DFT results

Formula & Space group & Case & Functional & Remark & Result \\
\hline
Rb$_3$CaMg$_2$F$_9$ & P$\bar{3}$m1 & - & r²SCAN & - & electron DOS effective mass 0.48 m_e; effective density of states for electrons at T = 300 K 8.5e+18 per cm³; CB1–CB2 separation 1.66 eV; effective hole mass 5.2 m_e; valence-band density-of-states effective mass 16 m_e; effective density of states in the valence band at 300 K 1.6e+21 per cm³ \\
WSi2 on Si(110), with segregated Sc & - & - & r2SCAN with HSE06 band edges & this method failed its lab check & φ$_{Bn}$ 0.59 eV; φ$_{Bp}$ 0.53 eV \\
NaMgBO$_3$ & C2/c & - & r²SCAN & - & vibrational Helmholtz free energy at 50 K 89 meV atom⁻¹; vibrational Helmholtz free energy at 100 K 88 meV atom⁻¹; vibrational Helmholtz free energy at 200 K 80 meV atom⁻¹; vibrational Helmholtz free energy at 298 K 67 meV atom⁻¹; vibrational Helmholtz free energy at 600 K -8 meV atom⁻¹; vibrational Helmholtz free energy at 1000 K -160 meV atom⁻¹ \\
Y$_2$Mn$_5$B$_4$ & Fmmm & - & r²SCAN & - & unscreened Drude plasma frequency ħω_p 2.44 eV; minimum unscreened plasma energy over polarizations 2.26 eV; first (lowest) plasmon energy 15.34 eV; total solar absorptance of an opaque surface 50 %; VLT (10 nm film) 28 %; energy width ΔE of the hyperbolic window 0.00 eV \\
c-In$_2$O$_3$ & - & C$_\text{In}$, crystallographic site 24d, x/a = 0.28, y/b = 0, z/c = 0.25 & HSE & - & (0/1+) defect level above the top of the valence band 2.57 eV; (0/1+) defect level below the bottom of the conduction band 0.03 eV \\
Ga$_3$AsSe$_3$ & Cm & - & r2SCAN+rVV10 and r2SCAN & signs depend on the cell's orientation & piezoelectric charge coefficient d11 0.9 pC/N; piezoelectric charge coefficient d12 0.9 pC/N; piezoelectric charge coefficient d13 0.1 pC/N; piezoelectric charge coefficient d15 3.7 pC/N; piezoelectric charge coefficient d24 4.0 pC/N; piezoelectric charge coefficient d26 5.6 pC/N \\
PdSbAs & Pmn21 & - & GGA-PBEsol & - & frequency of the lowest Γ-point optical mode (negative values denote imaginary frequencies) 78.83 1/cm \\
CsCd4P3 & P4/mmm & - & GGA-PBEsol & - & calculated lowest direct band-gap energy E$_{dir}$ 0.443 eV \\